DFT results

According to DFT (r2SCAN), Li3LuAu2Ge2 (space group P-4m2) has a net magnetic moment μ of 0.00 μ_B/atom. At the r2SCAN+rVV10 level, NaCaCl3 (space group Imm2) shows a net magnetic moment μ of 0.00 μ_B/atom. According to DFT (r2SCAN), Na2Pb2O5 (space group C2/m) has a net magnetic moment μ of 0.00 μ_B/atom. According to r2SCAN+rVV10, BaFeCu5Sb2 (space group P4/mmm) has a net magnetic moment μ of 0.00 μ_B/atom. According to r2SCAN+U, MnVF6 (space group Imma) has a net magnetic moment μ of 0.75 μ_B/atom. According to r2SCAN+rVV10, half-Heusler YPdBi (space group F-43m) has a net magnetic moment μ of 0.00 μ_B/atom. At the DFT (r2SCAN) level, KLa4Ti3NbO15 (space group P-3) shows a net magnetic moment μ of 0.00 μ_B/atom. According to DFT (r2SCAN), TiFeRuAl (space group P4/nmm) has a net magnetic moment μ of 0.00 μ_B/atom. At the r2SCAN+rVV10 level, SrSn2GeSe4 (space group Cmmm) shows a net magnetic moment μ of 0.00 μ_B/atom. At the DFT (r2SCAN) level, ScWTcOs (space group P4/nmm) shows a net magnetic moment μ of 0.00 μ_B/atom. At the r2SCAN+rVV10 level, CsSb3Te2 (space group P-3m1) shows a net magnetic moment μ of 0.00 μ_B/atom. According to DFT (r2SCAN), Mn6Fe3NiGa2 (space group I-4m2) (remark: the magnetic order is undecided) has a net magnetic moment μ of 0.45 μ_B/atom. According to DFT (r2SCAN), Li5OBr3 (space group Immm) has a net magnetic moment μ of 0.00 μ_B/atom. According to DFT (r2SCAN), Rb2ScReO6 (space group Fm-3m) has a net magnetic moment μ of 0.00 μ_B/atom. At the PBE0 level, YO(OH) (space group P2_1/m) shows a net magnetic moment μ of 0.00 μ_B/atom. According to r2SCAN+rVV10, LaBiTe3 (space group C2/m) has a net magnetic moment μ of 0.00 μ_B/atom. According to r2SCAN+rVV10, ScHf2Se6 (space group P-31m) has a net magnetic moment μ of 0.00 μ_B/atom. At the DFT (r2SCAN) level, CsBaBi (space group P-62m) shows a net magnetic moment μ of 0.00 μ_B/atom. At the DFT-PBE level, Y4Ir3 (space group I-43d) shows a net magnetic moment μ of 0.00 μ_B/atom. According to r2SCAN+rVV10, K5Pb3As3 (space group Pnma) has a net magnetic moment μ of 0.00 μ_B/atom. According to DFT-PBEsol, K2CuBr4 (space group P4/mmm) (lattice fixed to that of K2PdBr4) (remark: doubtful) has a net magnetic moment μ of 0.09 μ_B/atom. At the DFT (LDA) level, a two-dimensional crystal of MnBiSbTe4 (space group R3m) (2 layers thick) shows a net magnetic moment μ of 0.71 μ_B/atom. According to DFT-PBE, Tb3W2B10 (space group P6/mmm) (remark: 4f moments left out) has a net magnetic moment μ of 0.00 μ_B/atom. At the DFT (r2SCAN) level, Na3TcO4 (space group Pmn21) shows a net magnetic moment μ of 0.00 μ_B/atom.